1. Zr3Pb4GeO12 (#160): HSE atomic volume 13.7 Å^3/atom